We ran BEEF-vdW on hexagonal Hf5Sn3 [P6_3/mcm] and found that its volume of the conventional unit cell is 354.2 Å³ and its number of atoms in the cell is 16.